Q: What does r²SCAN+U give for NiTe6O13 (R-3)?
A: The isochoric specific heat at 298 K is 0.382 J/(g K).

Task: estimate the r²SCAN result for RbNbB2O6 (Pmn2_1).
Answer: elastic constant (C11) 142 GPa, elastic constant (C12) 24.5 GPa, elastic constant (C13) 23.7 GPa, elastic constant (C22) 100 GPa, elastic constant (C23) 27.3 GPa and elastic constant (C33) 65.9 GPa

Q: What does r²SCAN give for Sc2GeAs (R-3m)?
A: The formation energy is -1.12 eV per atom.

Q: What does r²SCAN give for Mg2ZrZn4 (Immm)?
A: The width of hyperbolic range is 0.00 eV and the mean interband ε2 from 800 to 2500 nm is 46.

Task: estimate the r²SCAN+rVV10 result for 1T-Gd2CBr2.
Answer: energy above hull 15 meV/atom, cohesive energy 5.31 eV/atom and density 6.62 g/cm³

Q: What does r²SCAN give for the (S_O–Lu_Hf) defect complex in baddeleyite-type HfO2 (remark: Lu_Hf–S_O(+7) may not be converged; S_O(+8) may not be converged; a level of Lu_Hf–S_O may be missing)?
A: The binding energy (positive if they attract) (Lu_Hf(-1) + S_O(+8) → Lu_Hf–S_O(+7)) is 1.84 eV.

Task: estimate the r²SCAN result for PbSO3 (P21/m).
Answer: elastic constant (C44) 16.1 GPa, elastic constant (C55) 23.9 GPa, elastic constant (C66) 23.8 GPa, elastic constant (C15) 7.7 GPa, elastic constant (C25) 2.6 GPa and elastic constant (C35) 14.4 GPa

Task: estimate the r²SCAN+rVV10 result for amorphous Si67N33 at 2.327 g/cm³ (remark: a learned potential made the glass; this method failed its lab check; its conductivities tend to be low).
Answer: Allen-Feldman thermal conductivity at 300 K 0.822 W/(m K) and thermal diffusivity at 300 K 0.483 mm²/s

Task: estimate the r²SCAN+rVV10 result for PbUSn2S6 (R3).
Answer: hole mass (in the ab plane) 1.5 m_e and hole mass (along c) 4.9 m_e

Q: What does r²SCAN+U give for KMo(AsO4)2 (C2/m)?
A: The largest atomic moment is 0.56 μB, the magnetisation is 0.00 T and the lead of parallel spins over the best other order is -7.6 meV per magnetic atom.

Task: estimate the r²SCAN+D4 result for a neutral Si vacancy (site 2 of 2) in Cu2Si (P-62m) (27-atom cell).
Answer: density of states within about 0.4 eV of the Fermi level 0.266 states/eV per atom

Q: What does r²SCAN+rVV10 give for the (11-20) surface of CsAu3S2 (P-3m1)?
A: The surface energy is 0.42 J/m².